formula	space group	system	method	remark	result
chalcopyrite AlCuS2	-	Si substituting for Al, growth conditions giving the lowest defect formation energy	r2SCAN with HSE06 band edges	-	charge-state +1 formation energy (EF at the VB maximum) -0.63 eV; charge-state -1 formation energy (EF at the VB maximum) 4.05 eV; charge-state -2 formation energy (EF at the VB maximum) 7.58 eV; charge-state -3 formation energy (EF at the VB maximum) 11.15 eV
MgTeO4	P2/c	interstitial O, in equilibrium with the phases into which the crystal would decompose	r2SCAN with HSE06 band edges	further charges may be stable	charge-state +1 formation energy (EF at the VB maximum) 2.34 eV; charge-state 0 formation energy (EF at the VB maximum) 3.57 eV; charge-state -1 formation energy (EF at the VB maximum) 7.60 eV; charge-state -2 formation energy (EF at the VB maximum) 11.38 eV
Ir3Si5	P21/c, no. 14	Ga substituting for Si, site 4e, (x, y, z) = (0.45, 0.22, 0.31), μ limit with the lowest defect E_form	r2SCAN with HSE06 band edges	-	charge-state 0 formation energy (EF at the VB maximum) 0.57 eV; charge-state -1 formation energy (EF at the VB maximum) 0.59 eV
BCuHg2S4	I-4, no. 82	F substituting for S, growth conditions giving the lowest defect formation energy	r2SCAN with HSE06 band edges	-	charge-state +1 formation energy (EF at the VB maximum) 0.16 eV; charge-state -1 formation energy (EF at the VB maximum) 1.83 eV
Ag4Rb2S3	C2/m, no. 12	Ag vacancy, 4i, frac. coords. 0.49 0 0.63, growth conditions minimizing the defect's E_form	r2SCAN with HSE06 band edges	-	charge-state 0 formation energy (EF at the VB maximum) 0.46 eV; charge-state -1 formation energy (EF at the VB maximum) 0.49 eV
Al2Cu2SeTe3	C2, no. 5	Er substituting for Cu, growth conditions giving the lowest defect formation energy	r2SCAN+rVV10 with HSE06 band edges	further charges may be stable	charge-state -4 formation energy (EF at the VB maximum) 12.72 eV
Mg2SSe	R-3m, no. 166	S self-interstitial, growth conditions giving the lowest defect formation energy	r2SCAN with HSE06 band edges	further charges may be stable	charge-state 0 formation energy (EF at the VB maximum) 2.17 eV; charge-state -2 formation energy (EF at the VB maximum) 8.16 eV
ClNbO8Pb2Se2	P21, no. 4	Bi substituting for Pb, Wyckoff position 2a at (0.31, 0.45, 0.52), chemical potentials most favourable to the defect	r2SCAN with HSE06 band edges	further charges may be stable	charge-state +1 formation energy (EF at the VB maximum) -1.77 eV
As3SbSi2Zn2	C2, no. 5	Zn vacancy, growth conditions giving the lowest defect formation energy	r2SCAN with HSE06 band edges	-	charge-state 0 formation energy (EF at the VB maximum) 2.24 eV; charge-state -1 formation energy (EF at the VB maximum) 2.32 eV; charge-state -2 formation energy (EF at the VB maximum) 2.70 eV
GaInO4Zn	R3m, no. 160	Mg substituting for In, growth conditions giving the lowest defect formation energy	r2SCAN with HSE06 band edges	-	charge-state 0 formation energy (EF at the VB maximum) 2.02 eV; charge-state -1 formation energy (EF at the VB maximum) 2.62 eV
BaYCuTe3	Cmcm	Cu on Y's site, in the growth that favours it most	r2SCAN+rVV10 with HSE06 band edges	further charges may be stable	charge-state -1 formation energy (EF at the VB maximum) 1.85 eV; charge-state -2 formation energy (EF at the VB maximum) 2.00 eV
SrCa4O5	C2/m	Mn on Ca's site, site 4i at 0.4 0 0.6, in the growth that favours it most	r2SCAN with HSE06 band edges	-	charge-state +2 formation energy (EF at the VB maximum) -3.48 eV; charge-state +1 formation energy (EF at the VB maximum) -1.81 eV; charge-state -1 formation energy (EF at the VB maximum) 6.04 eV
SrY2F8	C2/m	F vacancy, site 8j at 0.19 0.14 0.57, in the growth that favours it most	r2SCAN with HSE06 band edges	further charges may be stable	charge-state +1 formation energy (EF at the VB maximum) -6.66 eV; charge-state 0 formation energy (EF at the VB maximum) 0.88 eV; charge-state -1 formation energy (EF at the VB maximum) 9.07 eV
Cd7MgO8	P3m1, no. 156	Cd vacancy, defect at 3d (0.5, 0.5, 0.99), synthesis conditions under which it forms most readily	r2SCAN with HSE06 band edges	-	charge-state +4 formation energy (EF at the VB maximum) 3.52 eV; charge-state +2 formation energy (EF at the VB maximum) 2.99 eV; charge-state +1 formation energy (EF at the VB maximum) 3.65 eV; charge-state -1 formation energy (EF at the VB maximum) 4.92 eV; charge-state -2 formation energy (EF at the VB maximum) 6.20 eV
LaYTe3	Cmcm	Pr on La's site, in the growth that favours it most	r2SCAN+rVV10 with HSE06 band edges	-	charge-state 0 formation energy (EF at the VB maximum) 0.06 eV
bismuthinite (Bi2S3)	-	O substituting for S, Wyckoff position 4c at (0.21, 0.25, 0.31), growth conditions giving the defect its lowest formation energy	r2SCAN+rVV10 with HSE06 band edges	further charges may be stable	charge-state +4 formation energy (EF at the VB maximum) -1.66 eV; charge-state +2 formation energy (EF at the VB maximum) -0.28 eV; charge-state 0 formation energy (EF at the VB maximum) 0.54 eV
Bi3Ga5O12	Ia-3d, no. 230	O vacancy, growth conditions giving the lowest defect formation energy	r2SCAN with HSE06 band edges	further charges may be stable	charge-state +2 formation energy (EF at the VB maximum) -1.99 eV; charge-state +1 formation energy (EF at the VB maximum) 0.30 eV; charge-state 0 formation energy (EF at the VB maximum) 2.26 eV
rock-salt PbTe	Fm-3m	O on Te's site, in the growth that favours it most	r2SCAN+rVV10 with HSE06 band edges	-	charge-state +2 formation energy (EF at the VB maximum) 1.79 eV; charge-state 0 formation energy (EF at the VB maximum) 1.13 eV; charge-state -1 formation energy (EF at the VB maximum) 2.40 eV; charge-state -2 formation energy (EF at the VB maximum) 3.33 eV
TaRuAs	F-43m	Ru vacancy, in the growth that favours it most	r2SCAN with HSE06 band edges	-	charge-state +3 formation energy (EF at the VB maximum) 1.41 eV; charge-state +2 formation energy (EF at the VB maximum) 0.86 eV; charge-state +1 formation energy (EF at the VB maximum) 1.90 eV; charge-state -1 formation energy (EF at the VB maximum) 4.16 eV; charge-state -3 formation energy (EF at the VB maximum) 6.77 eV; charge-state -4 formation energy (EF at the VB maximum) 7.88 eV
CCaN2	R-3m, no. 166	Ca vacancy, growth conditions giving the lowest defect formation energy	r2SCAN with HSE06 band edges	-	charge-state +2 formation energy (EF at the VB maximum) 7.32 eV; charge-state 0 formation energy (EF at the VB maximum) 6.44 eV; charge-state -1 formation energy (EF at the VB maximum) 6.76 eV; charge-state -2 formation energy (EF at the VB maximum) 8.21 eV
PdSe	P42/mbc, no. 135	N substituting for Se, 8g site at (0.4, 0.9, 0.25), under growth conditions most favorable to the defect	r2SCAN with HSE06 band edges	-	charge-state +1 formation energy (EF at the VB maximum) 3.24 eV; charge-state 0 formation energy (EF at the VB maximum) 3.77 eV; charge-state -1 formation energy (EF at the VB maximum) 4.43 eV
IrF3	R-3c	S on F's site, in the growth that favours it most	r2SCAN with HSE06 band edges	-	charge-state +1 formation energy (EF at the VB maximum) 0.37 eV; charge-state 0 formation energy (EF at the VB maximum) 1.11 eV; charge-state -1 formation energy (EF at the VB maximum) 3.64 eV
2H beta-GaSe	-	I substituting for Se, growth conditions giving the lowest defect formation energy	r2SCAN+rVV10 with HSE06 band edges	-	charge-state +1 formation energy (EF at the VB maximum) 0.47 eV; charge-state 0 formation energy (EF at the VB maximum) 1.79 eV; charge-state -1 formation energy (EF at the VB maximum) 3.12 eV
Zn2GaPN4	I-4	Zn vacancy, site 2c at 0 0.5 0.25, in equilibrium with the phases into which the crystal would decompose	r2SCAN with HSE06 band edges	further charges may be stable	charge-state +2 formation energy (EF at the VB maximum) 5.51 eV; charge-state -1 formation energy (EF at the VB maximum) 5.77 eV; charge-state -2 formation energy (EF at the VB maximum) 7.20 eV
anatase O2Ti	-	Ag interstitial, growth conditions giving the lowest defect formation energy	r2SCAN with HSE06 band edges	further charges may be stable	charge-state +3 formation energy (EF at the VB maximum) -3.48 eV; charge-state +2 formation energy (EF at the VB maximum) -1.80 eV; charge-state +1 formation energy (EF at the VB maximum) 0.15 eV
Bi2O6ZnZr	R3, no. 146	H interstitial, growth conditions giving the lowest defect formation energy	r2SCAN with HSE06 band edges	-	charge-state +1 formation energy (EF at the VB maximum) -1.57 eV; charge-state -1 formation energy (EF at the VB maximum) 4.49 eV
O12Sc2Se4Sr	P-1, no. 2	H interstitial, growth conditions giving the lowest defect formation energy	r2SCAN with HSE06 band edges	-	charge-state +1 formation energy (EF at the VB maximum) -1.64 eV; charge-state 0 formation energy (EF at the VB maximum) 1.80 eV; charge-state -1 formation energy (EF at the VB maximum) 4.85 eV
CdSc2Se4	Fd-3m, no. 227	Sm substituting for Cd, growth conditions giving the lowest defect formation energy	r2SCAN+rVV10 with HSE06 band edges	-	charge-state +1 formation energy (EF at the VB maximum) -0.06 eV; charge-state 0 formation energy (EF at the VB maximum) 1.28 eV
Cu2InAlS4	I-4	Al vacancy, in the growth that favours it most	r2SCAN with HSE06 band edges	-	charge-state -3 formation energy (EF at the VB maximum) 5.50 eV
O5SiSrTi	C2/c, no. 15	Al substituting for Si, growth conditions giving the lowest defect formation energy	r2SCAN with HSE06 band edges	-	charge-state +3 formation energy (EF at the VB maximum) -0.86 eV; charge-state +1 formation energy (EF at the VB maximum) 1.36 eV; charge-state 0 formation energy (EF at the VB maximum) 1.86 eV; charge-state -1 formation energy (EF at the VB maximum) 2.94 eV
Ba2BiMgSb	Cmc21, no. 36	Ba vacancy, Wyckoff position 4a at (0, 0.03, 0), chemical potentials most favourable to the defect	r2SCAN+rVV10 with HSE06 band edges	-	charge-state -1 formation energy (EF at the VB maximum) 2.79 eV; charge-state -2 formation energy (EF at the VB maximum) 3.06 eV
CdHgSSe	R3m, no. 160	Hg-on-Cd antisite defect, growth conditions giving the lowest defect formation energy	r2SCAN+rVV10 with HSE06 band edges	-	charge-state 0 formation energy (EF at the VB maximum) 0.02 eV